DFT results

Task: estimate the DFT (r2SCAN) result for CrU2Se6 in P21/c.
Answer: 3d orbital population per Cr atom (occupied states) 4.8, occupied Cr 3d band center relative to the Fermi level -2.20 eV, 6d orbital population per U atom (occupied states) 2.4, 5f orbital population per U atom (occupied states) 2.9, occupied U 5f band center relative to the Fermi level -0.84 eV and 4p orbital population per Se atom (occupied states) 4.3

Task: estimate the r2SCAN+rVV10 result for BrInS in P2₁/c, No. 14.
Answer: energy above the convex hull 0.0 meV atom⁻¹, cohesive energy Ec 3.28 eV per atom and ρ_calc 4.72 g cm⁻³

Task: estimate the r2SCAN+rVV10 result for TaNbSe (tantalum niobium selenide) in P4/nmm, No. 129.
Answer: absolute value of the nuclear quadrupole coupling constant of niobium 4.75 MHz, highest nuclear quadrupole resonance frequency of niobium 0.792 MHz, main component Vzz of the EFG tensor at Se 5.41 ×10²¹ V/m² and (Vxx − Vyy)/Vzz at the Se site 0.00

Q: What does hybrid DFT (HSE06) give for AgB₂LiS₄ in I4̄, No. 82 ([110]–[001] shear strain: +2.25%)?
A: The computed Eg (direct) is 3.461 eV, the E_strain is 1.277 meV atom⁻¹ and the shear stress is 1.172 GPa.

Q: What does r2SCAN+U give for corkite (Fe₃H₆O₁₄PPbS)?
A: The magnetic moment per atom is 0.0 Bohr magnetons per atom.

Task: estimate the DFT-PBEsol result for La₂NiGaO₆ (lanthanum nickel gallium oxide) in C2/m, No. 12 (magnetic moments reversed on every other (010) plane).
Answer: highest spin magnetic moment among all atomic sites 0.648 Bohr magnetons and energy with respect to the ferromagnetically initialized state 12.95 meV per Ni atom

Q: What does DFT (r2SCAN) give for CaMg6In4 in P-6m2?
A: The V/N is 25 A^3/atom.

Q: What does r2SCAN+rVV10 give for YRhBi₂ intermetallic in P4/nmm, No. 129?
A: The ε2^inter(3 eV) is 10 and the ε2^inter(5 eV) is 7.5.

Q: What does r2SCAN+rVV10 with HSE06 band edges give for Pbca ZnSb(010)/I4/mmm Ba₂ZnN₂(001)?
A: The VBM of ZnSb relative to Ba₂ZnN₂ is -0.245 eV and the CBM of ZnSb relative to Ba₂ZnN₂ is -0.764 eV.

Task: estimate the r2SCAN+rVV10 with HSE06 band edges result for Fm3̄m NaI(100)/Pc Ag₂ZnSiS₄(010).
Answer: VBM of NaI relative to Ag₂ZnSiS₄ -0.319 eV and CBM of NaI relative to Ag₂ZnSiS₄ 1.17 eV

Q: What does hybrid DFT (HSE06) give for OSTi in P2₁3, No. 198?
A: The computed minimum vertical gap between the valence and conduction bands is 2.86 eV.

Q: What does TPSSh give for Ca₃HgF₈ (calcium mercury fluoride) in Pm3̄m, No. 221 (remark: doubtful: it includes the strain energy of another functional's geometry)?
A: The formation energy referenced to the Fm3̄m phases of CaF₂ and HgF₂ is -0.037 meV atom⁻¹.